Computed values

Calculations on BaSi6 on Ga2AsP(001) with r2SCAN with HSE06 band edges (remark: this method failed its lab check) yield an electron barrier height of 1.42 eV and a hole barrier height of 0.39 eV.
Calculations on orthorhombic CaZrO3 (010) covered by hexagonal WN (10-10), lattice match 2 with r2SCAN+rVV10 with HSE06 band edges (remark: this method failed a lab check: a barrier's change between two metals on one substrate) yield an electron barrier height of 1.56 eV and a hole barrier height of 4.07 eV.